Calculated properties

With DFT (r2SCAN), we obtain for SrBiO5As in #2 a Bi quadrupolar coupling constant CQ (absolute value) of 801 MHz, a highest Bi NQR frequency of 132 MHz, an EFG tensor eigenvalue Vzz for As of 4.35 ×10²¹ V/m², an EFG asymmetry parameter η at the As site of 0.80, an As quadrupolar coupling constant CQ (absolute value) of 32.7 MHz and a highest As NQR frequency of 18.0 MHz. Calculations on a C-on-O substitution in NASICON-type rubidium zirconium phosphate (36f site at (0.05, 0.21, 0.2)) with DD-RSH-CAM (remark: further charges may be stable) yield a charge-state transition level (4+/2+) referenced to the VBM of 3.07 eV, a charge-state transition level (4+/2+) under the CBM of 5.88 eV, a charge-state transition level (2+/0) referenced to the VBM of 3.84 eV, a charge-state transition level (2+/0) under the CBM of 5.11 eV, an acceptor ionization energy (0/1−) of 6.02 eV and a charge-state transition level (0/1−) under the CBM of 2.93 eV. Calculations on ErB2C2 in P4/mbm with r²SCAN + SOC (remark: The undoped crystal's own electrons and holes change the coefficient by 10 μV/K or more up to 10²¹ per cm³ at 300 K, up to 10²¹ at 600 K and up to 10²¹ at 900 K, and the second set's often at heavier doping and lower temperature too. Those values, of which some even have their sign reversed, hang on the overlap, and on giving electrons and holes the same relaxation time. r2SCAN can close a real gap. In the DFT code and without spin-orbit coupling, HSE06 gives these bands no gap) yield an intrinsic carrier concentration at 300 K of 3.5e+21 cm^-3, an intrinsic carrier concentration at 600 K of 3.6e+21 cm^-3 and an intrinsic carrier concentration at 900 K of 3.6e+21 cm^-3. Calculations on PuNaKBr6 in #163 with r²SCAN+rVV10 yield an electron effective mass mn* (density of states) of 14 m0, an effective DOS Nc (T = 300 K) of 1.3e+21 cm^-3, an energy offset of the next same-spin conduction band of 0.00 eV, an energy offset to the CBM of the other spin channel of 1.13 eV, a hole effective mass mh* of 5.0 m0 and a hole DOS effective mass of 2.8 m0. Calculations on Co3Ni4Pt2 in C2/m with DFT (r2SCAN) yield a site-projected magnetic moment of Pt of 0.37 μB. Calculations on Ba3TiIr2O9 in P63/mmc with DFT (r2SCAN) (remark: without LO-TO splitting) yield a maximum zone-center phonon frequency (no LO-TO splitting) of 755 cm^-1. With r²SCAN with HSE06 band edges, we obtain for a vacancy on the Se sublattice in Cu2SrBaSe2F2 in #99 (1a position with (x, y, z) = (0, 0, 0.5)) a charge-state transition level (2+/0) referenced to the VBM of 0.49 eV, a charge-state transition level (2+/0) under the CBM of 2.03 eV, an acceptor ionization energy (0/1−) of 2.33 eV, a charge-state transition level (0/1−) under the CBM of 0.20 eV, a charge-state transition level (1−/2−) referenced to the VBM of 2.42 eV and a charge-state transition level (1−/2−) under the CBM of 0.11 eV. Calculations on AlFeMg2KSi3O12 in #1 with r²SCAN+U yield an atomic volume of 12.1 A^3/atom. Calculations on BeLiAsO4 in #146 with DFT (r2SCAN) yield a volumetric mass density of 3.46 g/cm3, an energy relative to competing phases of -40 meV/atom and a cohesive energy (E_coh) of 4.93 eV atom⁻¹. With r²SCAN with HSE06 band edges, we obtain for S on As's site in ZnAs2 in P43212 (site 8b at 0.0 0.98 0.87) a charge-state transition level (1+/0) referenced to the VBM of 1.08 eV, a donor ionization energy (1+/0) of 0.65 eV, an acceptor ionization energy (0/1−) of 1.36 eV and a charge-state transition level (0/1−) under the CBM of 0.37 eV. With r²SCAN+U and HSE06, we obtain for La2NiCoO6 in R-3 a high-frequency dielectric constant of 8.01, an ionic permittivity of 16.6, a RI of 2.83, an optical birefringence of 0.020, a normal-incidence reflectance below the band gap of 0.228 and an electronic contribution to the polarizability of 19.2 Å³ per formula unit. Calculations on Sn2SeSO10 in #5 (under 6 GPa pressure) with hybrid DFT (HSE06) yield an atomic volume of 12.8 A^3/atom.